Simulation summary

- zinc blende cuprous bromide: DFT-r2SCAN magnetic moment per formula unit 0.00 μB